First-principles data

HfSnS₃ (Pnma) by G0W0 from r²SCAN, with spin-orbit coupling where it matters, averaged at 300 K, over all directions → mean electron mass by G0W0 0.64 mₑ
Ga₄SnSb₂Se (I4̄), start: r²SCAN, carriers: electrons by G0W0 from r²SCAN, with spin-orbit coupling where it matters, averaged at 300 K, over all directions → mean electron mass by G0W0 0.0475 mₑ